crystal & symmetry & functional & result & expt. \\
\hline
ScHf$_3$N & Pmn2$_1$, #31 & r²SCAN & elastic shear modulus 68.5 GPa; elastic modulus 173 GPa; Poisson's coefficient ν 0.26; ρ 10.6 g cm⁻³; inverse volume compressibility 119 GPa; universal anisotropy index A^U 0.55 & - \\
Ba$_{24}$Sr$_{11}$ZrO$_{36}$ & Pmmm, #47 & r²SCAN & elastic shear modulus 41 GPa; elastic modulus 106 GPa & - \\
Sr$_2$Cu$_2$AsP & P$\bar{6}$m2, #187 & r²SCAN & elastic shear modulus 48.2 GPa; elastic modulus 117 GPa; Poisson's coefficient ν 0.21; ρ 5.25 g cm⁻³; inverse volume compressibility 66.4 GPa; universal anisotropy index A^U 0.24 & - \\
MgNiMnO$_4$ & Cmmm, #65 & r2SCAN+U & elastic shear modulus 89 GPa; elastic modulus 222 GPa & - \\
Ag$_3$NSeO$_3$ & R3c, #161 & r²SCAN & elastic shear modulus 10.6 GPa; elastic modulus 29.9 GPa; Poisson's coefficient ν 0.41; ρ 6.46 g cm⁻³; inverse volume compressibility 53.7 GPa; universal anisotropy index A^U 2.9 & - \\
IrMoSb$_4$C$_6$O$_6$F$_{26}$ & P1, #1 & r2SCAN+rVV10 & elastic shear modulus 8 GPa; elastic modulus 20 GPa & - \\
indium trichloride & C2/m, #12 & r2SCAN+rVV10 & elastic shear modulus 9.4 GPa; elastic modulus 24.0 GPa; Poisson's coefficient ν 0.27; ρ 3.49 g cm⁻³; inverse volume compressibility 15.7 GPa; universal anisotropy index A^U 1.3 & density = 3.46 g/cm³ (298 K) \\
MgZnAs2 & P212121 & r2SCAN+rVV10 & elastic shear modulus 32 GPa; elastic modulus 82 GPa & - \\